| Formula | Space group | Theory | Result |
|---|---|---|---|
| CdMg₂Te₃ | No. 9 | PBEsol+D3 | unit cell volume 794.8 Å³; number of atoms in the cell 24 |
| Mg2HgCdSe4 | I-42m | r2SCAN+rVV10 | unit-cell volume (16 atoms) 437.0 Å³ |